First-principles data

Task: estimate the r2SCAN+U result for Li5MnO4 [P-1].
Answer: mean Bader charge (Li) 0.88 e, mean Bader charge (Mn) 1.71 e and mean Bader charge (O) -1.52 e

Q: What does r2SCAN+rVV10 give for TlBi [P-6m2]?
A: The volume is 31 Å³/atom.

Task: estimate the r2SCAN+rVV10 result for GeAsSe [C2/m].
Answer: rms displacement along one axis at 0 K (Ge) 0.043 Å, rms displacement along one axis at 0 K (As) 0.044 Å and rms displacement along one axis at 0 K (Se) 0.048 Å

Q: What does r2SCAN+rVV10 give for stannous oxide [Pca21] (P = 2 GPa)?
A: The lowest optical phonon at the zone centre (negative if imaginary) is 84.46 cm⁻¹.

Q: What does r²SCAN give for Sc4MgCu2Ag [R-3m]?
A: The formation energy is -0.2 eV/atom.

Task: estimate the r2SCAN with HSE06 band edges result for substitutional aluminum on the silicon site in Ca3In2Si3O12 garnet (remark: further charges may be stable).
Answer: emission width at 300 K (electron capture at charge 0) 0.75 eV

Q: What does r²SCAN give for Zr2FeZn3 [R-3m]?
A: The states at the Fermi level is 0.68 per eV per atom.

Task: estimate the r2SCAN+rVV10 result for Pb2GeSbS5 [Cmc21].
Answer: electrons per atom (filled shells, Sb 5s) 1.9, band centre from the Fermi level (filled shells, Sb 5s) -9.32 eV, electrons per atom (filled shells, Sb 5p) 2.4, electrons per atom (filled shells, S 3p) 4.6 and band centre from the Fermi level (filled shells, S 3p) -3.89 eV

Task: estimate the HSE06 result for a configurationally random alloy of (Bi0.25Sb0.75)2MgO6 [P42/mnm].
Answer: computed band gap with spin-orbit coupling 2.28 eV and computed gap bowing 2.17 eV

Task: estimate the r²SCAN result for CrGeAsO [Pmc21].
Answer: quadrupole coupling size (Ge) 30.8 MHz, highest NQR line (Ge) 4.88 MHz, field gradient Vzz (As) 22.0 ×10²¹ V/m², field gradient's asymmetry (As) 0.17, quadrupole coupling size (As) 165 MHz and highest NQR line (As) 82.9 MHz

Q: What does WC give for tricobalt nitride [P6322]?
A: The density of states within about 0.2 eV of the Fermi level is 1.235 states/eV per atom, the spin polarisation near the Fermi level is -46.14 % and the largest spin moment on one atom is 0.901 μB.

Task: estimate the r2SCAN+rVV10 result for Sb4O5Cl2 [P21/c].
Answer: electron effective mass 1.30 m_e

Task: estimate the r²SCAN result for MnCu4Zn15 [P4/mmm].
Answer: plasma frequency 7.20 eV, rms Fermi velocity 10.5 ×10⁵ m/s, resistivity times mean free path 10.8 ×10⁻¹⁶ Ω m², lowest plasma frequency 6.51 eV, highest plasma frequency 7.53 eV and resistivity times mean free path along best axis 9.84 ×10⁻¹⁶ Ω m²

Task: estimate the r²SCAN result for Cd3BeO4 [Pmn21] (at a temperature of 300 K).
Answer: cubic forces at classical thermal displacements percent of harmonic 21, four phonon percent of heat carrying phonons scattering 12 and tunnelling percent of conductivity 5

Q: What does rSCAN give for VPdSi2 [P4/mmm]?
A: The density of states within about 0.2 eV of the Fermi level is 0.595 states/eV per atom and the mean Fermi velocity is 4.512 10⁵ m/s.

Task: estimate the r²SCAN result for a neutral Ba vacancy in BaB2Se6 [Cmce] (Ba-rich).
Answer: formation energy 6.8 eV